First-principles data

At the r²SCAN+U level, Pt2VO6 [C2/m] (temperature: 300, grain: 50) shows a relative weight of four-phonon processes in the scattering of heat-conducting phonons at room temperature (r2SCAN+U Boltzmann transport) of 2.2 %, a r2SCAN+U BTE phonon MFP at 50% thermal conductivity accumulation at room temperature of 171.0 nm and a proportion of r2SCAN+U κ_lat remaining with grain-boundary scattering in 50 nm grains at room temperature of 29 %.